Computed values

crystal & symmetry & theory & remark & result \\
\hline
MgIrSn3 & C2/m & r2SCAN & - & energy above hull (E_hull) 87 meV atom⁻¹; E_coh 3.91 eV atom⁻¹; density of states at the Fermi energy 0.32 per eV per atom; band value of the electronic specific heat coefficient 3.75 mJ/(mol K²); density 8.22 g cm⁻³; E_form (SOC) -0.182 eV atom⁻¹ \\
Fe2Sc2GeSiC & Cm & r2SCAN & - & energy above hull (E_hull) 9 meV atom⁻¹; E_coh 5.34 eV atom⁻¹; density of states at the Fermi energy 0.39 per eV per atom; band value of the electronic specific heat coefficient 6.44 mJ/(mol K²); density 5.19 g cm⁻³ \\
AlLa6Si2 & Immm & r2SCAN & - & energy above hull (E_hull) 20 meV atom⁻¹; E_coh 4.55 eV atom⁻¹; density of states at the Fermi energy 0.80 per eV per atom; band value of the electronic specific heat coefficient 16.92 mJ/(mol K²); density 5.50 g cm⁻³ \\
Ga2CuZr & P4/mmm & r2SCAN & - & energy above hull (E_hull) 23 meV atom⁻¹; E_coh 4.29 eV atom⁻¹; density of states at the Fermi energy 0.32 per eV per atom; band value of the electronic specific heat coefficient 3.00 mJ/(mol K²); density 7.64 g cm⁻³ \\
rock-salt HoTe & Fm-3m & r²SCAN+rVV10 & 4f levels left out & energy above hull (E_hull) 41 meV atom⁻¹; density of states at the Fermi energy 0.53 per eV per atom; band value of the electronic specific heat coefficient 2.48 mJ/(mol K²); density 8.65 g cm⁻³; E_form (SOC) -1.485 eV atom⁻¹ \\
Ga3CuCa3 & C2/m & r2SCAN & - & energy above hull (E_hull) 20 meV atom⁻¹; E_coh 3.12 eV atom⁻¹; density of states at the Fermi energy 0.64 per eV per atom; band value of the electronic specific heat coefficient 10.57 mJ/(mol K²); density 4.00 g cm⁻³ \\
Bi4Zn2Ba3 & C2/m & r²SCAN+rVV10 & - & energy above hull (E_hull) 20 meV atom⁻¹; E_coh 3.03 eV atom⁻¹; density of states at the Fermi energy 0.16 per eV per atom; band value of the electronic specific heat coefficient 3.42 mJ/(mol K²); density 7.29 g cm⁻³; E_form (SOC) -0.776 eV atom⁻¹ \\
Ir4Zr3Li & I4/mmm & r2SCAN & - & energy above hull (E_hull) 31 meV atom⁻¹; E_coh 6.70 eV atom⁻¹; density of states at the Fermi energy 0.34 per eV per atom; band value of the electronic specific heat coefficient 6.32 mJ/(mol K²); density 13.09 g cm⁻³; E_form (SOC) -0.792 eV atom⁻¹ \\
Rh3Te4 & Fd-3m & r2SCAN & - & energy above hull (E_hull) 18 meV atom⁻¹; E_coh 4.04 eV atom⁻¹; density of states at the Fermi energy 0.62 per eV per atom; band value of the electronic specific heat coefficient 10.29 mJ/(mol K²); density 8.22 g cm⁻³; E_form (SOC) -0.400 eV atom⁻¹ \\
HfU2Rb2Te6 & C2/m & r²SCAN+rVV10 & - & energy above hull (E_hull) 30 meV atom⁻¹; E_coh 4.36 eV atom⁻¹; density of states at the Fermi energy 0.05 per eV per atom; band value of the electronic specific heat coefficient 1.2 mJ/(mol K²); density 6.13 g cm⁻³; E_form (SOC) -1.122 eV atom⁻¹ \\
Zn4Ni2La3 & C2/m & r2SCAN & - & energy above hull (E_hull) 36 meV atom⁻¹; E_coh 3.34 eV atom⁻¹; density of states at the Fermi energy 0.70 per eV per atom; band value of the electronic specific heat coefficient 14.76 mJ/(mol K²); density 6.85 g cm⁻³ \\
CuLaSbO & P4/nmm & r2SCAN & - & energy above hull (E_hull) 17 meV atom⁻¹; E_coh 5.14 eV atom⁻¹; density of states at the Fermi energy 0.34 per eV per atom; band value of the electronic specific heat coefficient 3.20 mJ/(mol K²); density 6.87 g cm⁻³; E_form (SOC) -1.842 eV atom⁻¹ \\
InPtSr6Ba2 & Fm-3m & r2SCAN & - & energy above hull (E_hull) 82 meV atom⁻¹; E_coh 2.59 eV atom⁻¹; density of states at the Fermi energy 0.68 per eV per atom; band value of the electronic specific heat coefficient 16.1 mJ/(mol K²); density 3.58 g cm⁻³; E_form (SOC) -0.287 eV atom⁻¹ \\
CoNi3Ra4S8 & Amm2 & r2SCAN & - & energy above hull (E_hull) 22 meV atom⁻¹; E_coh 4.37 eV atom⁻¹; density of states at the Fermi energy 0.26 per eV per atom; band value of the electronic specific heat coefficient 9.9 mJ/(mol K²); density 6.05 g cm⁻³; E_form (SOC) -1.360 eV atom⁻¹ \\
Ga8FeHo2 & P4/mmm & r2SCAN & - & energy above hull (E_hull) 13 meV atom⁻¹; density of states at the Fermi energy 0.32 per eV per atom; band value of the electronic specific heat coefficient 8.4 mJ/(mol K²); density 8.04 g cm⁻³; net magnetisation without the 4f contribution 0.00 μB per formula unit \\
AlFeLa2 & Cm & r2SCAN & - & energy above hull (E_hull) 230 meV atom⁻¹; E_coh 4.05 eV atom⁻¹; density of states at the Fermi energy 0.47 per eV per atom; band value of the electronic specific heat coefficient 4.44 mJ/(mol K²); density 5.36 g cm⁻³ \\
Al5Cu2Y & Immm & r2SCAN & - & energy above hull (E_hull) 12 meV atom⁻¹; E_coh 4.11 eV atom⁻¹; density of states at the Fermi energy 0.27 per eV per atom; band value of the electronic specific heat coefficient 5.04 mJ/(mol K²); density 4.37 g cm⁻³ \\
CoMgLa2 & C2/m & r2SCAN & - & energy above hull (E_hull) 76 meV atom⁻¹; E_coh 3.60 eV atom⁻¹; density of states at the Fermi energy 0.79 per eV per atom; band value of the electronic specific heat coefficient 7.40 mJ/(mol K²); density 5.38 g cm⁻³ \\
ordered Hf0.5Zr0.5Ru & P4/mmm & r2SCAN & - & energy above hull (E_hull) 2 meV atom⁻¹; E_coh 6.95 eV atom⁻¹; density of states at the Fermi energy 0.20 per eV per atom; band value of the electronic specific heat coefficient 0.96 mJ/(mol K²); density 11.47 g cm⁻³; E_form (SOC) -0.794 eV atom⁻¹ \\
HfZrCuZn & P4mm & r2SCAN & - & energy above hull (E_hull) 70 meV atom⁻¹; E_coh 4.53 eV atom⁻¹; density of states at the Fermi energy 0.71 per eV per atom; band value of the electronic specific heat coefficient 6.72 mJ/(mol K²); density 9.41 g cm⁻³; E_form (SOC) -0.182 eV atom⁻¹ \\
Y8BiSb5 & I-4 & r²SCAN+rVV10 & - & energy above hull (E_hull) 38 meV atom⁻¹; E_coh 4.83 eV atom⁻¹; density of states at the Fermi energy 0.58 per eV per atom; band value of the electronic specific heat coefficient 19.0 mJ/(mol K²); density 6.48 g cm⁻³; E_form (SOC) -1.160 eV atom⁻¹ \\
Al6VNb & P4/mmm & r2SCAN & - & energy above hull (E_hull) 6 meV atom⁻¹; E_coh 4.48 eV atom⁻¹; density of states at the Fermi energy 0.15 per eV per atom; band value of the electronic specific heat coefficient 2.88 mJ/(mol K²); density 4.20 g cm⁻³ \\
CrFe3Pt12 & P4/mmm & r2SCAN & - & energy above hull (E_hull) 0.0 meV atom⁻¹; E_coh 5.66 eV atom⁻¹; density of states at the Fermi energy 0.87 per eV per atom; band value of the electronic specific heat coefficient 32.6 mJ/(mol K²); density 18.08 g cm⁻³; E_form (SOC) -0.291 eV atom⁻¹ \\
BaScP2O8 & P-3m1 & r2SCAN & - & energy above hull (E_hull) 97 meV atom⁻¹; E_coh 5.83 eV atom⁻¹; density of states at the Fermi energy 0.49 per eV per atom; band value of the electronic specific heat coefficient 13.9 mJ/(mol K²); density 3.45 g cm⁻³ \\